| crystal | symmetry | method | isochoric heat capacity CV at T = 50 K [J/(mol K)] | isochoric heat capacity CV at T = 100 K [J/(mol K)] | isochoric heat capacity CV at T = 200 K [J/(mol K)] | isochoric heat capacity CV at T = 298 K [J/(mol K)] | isochoric heat capacity CV at T = 600 K [J/(mol K)] | isochoric heat capacity CV at T = 1000 K [J/(mol K)] | measured |
|---|---|---|---|---|---|---|---|---|---|
| Sc4OsCl4 | C2/c | r2SCAN meta-GGA | 46.8 | 129.6 | 191.7 | 208.8 | 220.5 | 223.2 | - |
| yttrium orthosilicate (Y2SiO5) | P2_1/c | r2SCAN meta-GGA | 18.4 | 57.6 | 113.6 | 144.0 | 180.0 | 192.0 | - |
| CuBr2 | C2/m | r²SCAN+rVV10 | 35.1 | 56.4 | 69.0 | 72.0 | 74.1 | 74.7 | heat capacity = 75.7 J/(mol K) (298 K) |
| Cu2NiSiS4 | Fmm2 | r2SCAN meta-GGA | 42.4 | 94.4 | 152.0 | 174.4 | 192.8 | 196.8 | - |
| Li3Ni2SbO6 | C2/m | r²SCAN+U | 19 | 77 | 179 | 230 | 280 | 292 | - |
| NaSr3SbO6 | R-3c | r2SCAN meta-GGA | 40 | 108 | 189 | 227 | 261 | 270 | - |
| ε-magnesium hydroxyphosphate (Mg2(PO4)(OH)) | - | r2SCAN meta-GGA | 12.6 | 46.8 | 105.3 | 141.3 | 188.1 | 205.2 | - |
| C6H4CuN6O2 | P2_1/m | r²SCAN+rVV10 | 48 | 95 | 156 | 207 | 325 | 395 | - |